| formula | symmetry | method | remark | result |
|---|---|---|---|---|
| orthorhombic Y$_2$GeAs | Cmcm | PET-MAD-S 1.6 (machine-learned potential) | - | unit cell volume 385.8 Å³; number of formula units Z 4 |
| Mn2AlInN | P4/mmm | SevenNet-l3i5 (machine-learned potential) | - | unit-cell volume 62.16 Å³; number of formula units Z 1 |
| orthorhombic BiSbS | Pmmn | r2SCAN+rVV10 | - | cell volume 167.8 Å³; number of formula units Z 2 |
| trigonal SrAlSiH | P3m1 | r2SCAN | - | unit cell volume (Z = 1) 76.60 Å³ |
| tetragonal Pd$_2$ZnH$_2$ | I4/mmm | PBE | - | conventional cell volume (Z = 2) 102.1 Å³ |
| orthorhombic TiNiSi | Pnma | r2SCAN+rVV10 | - | cell volume (12 atoms) 154.4 Å³ |
| orthorhombic Cs$_2$SnBr$_3$I$_3$ | Fmm2 | PET-MAD-S 1.6+D3(BJ) (machine-learned potential) | - | unit cell volume (Z = 4) 1414 Å³ |
| triclinic Ba$_4$Sn$_3$PbS$_8$ | P1 | r2SCAN | - | volume of the conventional unit cell (16 atoms) 478.3 Å³ |
| Rb3AuSn4 | Pmmn | r2SCAN+rVV10 | - | cell volume V 615.2 Å³; number of atoms in the cell 16 |
| LiMnO2 | P21 | r2SCAN+U+rVV10 | - | unit cell volume 74.16 Å³; number of formula units Z 2 |
| rhombohedral Pb$_2$ScBiO$_6$ | R$\bar{3}$ | r2SCAN | - | unit cell volume (hexagonal axes) 425.8 Å³; number of formula units Z 3 |
| IrGe | P63/mmc | PBEsol | - | cell volume V (Z = 2) 64.05 Å³; volume per atom 16.01 Å³ |
| sulphotsumoite (Bi$_3$Te$_2$S) | - | PBE+D4 | - | unit cell volume (12 atoms) 378.0 Å³ |
| orthorhombic RuCo$_2$IrRh$_2$Al$_6$ | Fmm2 | MACE-MPA-0 (machine-learned potential) | - | cell volume V 1244 Å³; number of formula units Z 8 |
| tetragonal LaYO$_2$H$_2$ | P$\bar{4}$m2 | r2SCAN | - | unit cell volume 164.2 Å³; number of atoms in the cell 12; volume per atom 13.68 Å³ |
| Pt12CoNi2 | I4/m | SevenNet-0 (machine-learned potential) | - | cell volume 446.6 Å³; number of formula units Z 2; volume per atom 14.89 Å³ |
| cubic TaZrAl$_4$ | F$\bar{4}$3m | PBEsol | - | unit cell volume (24 atoms) 392.8 Å³ |
| tetragonal AuAg$_2$Sn | I$\bar{4}$m2 | r2SCAN | - | unit-cell volume 151.5 Å³; number of formula units Z 2 |
| cubic ordered ZrAuAl$_{0.25}$Ga$_{0.75}$ | P$\bar{4}$3m | r2SCAN+D3(BJ)-ATM | - | volume of the unit cell (12 atoms) 244.6 Å³ |
| cubic Fe$_3$Se$_4$ | Fd$\bar{3}$m | HSE06 | not the ground state | conventional cell volume (Z = 8) 1212 Å³ |
| Ga2Al2SiO8 | C2/m | PBEsol | - | cell volume 258.4 Å³; number of formula units Z 2 |
| 3C-SiC | F$\bar{4}$3m | PBEsol, at 300 K with vibrations, on the crystal relaxed again in that | - | unit cell volume 83.44 Å³; number of atoms in the cell 8 |
| Ti3Nb3Ga2 | R32 | PBEsol | - | cell volume (hexagonal axes) 389.5 Å³; number of atoms in the cell 24 |
| cubic Sr$_2$Au$_6$Si | Fm$\bar{3}$m | r2SCAN | - | conventional cell volume 779.8 Å³; number of formula units Z 4 |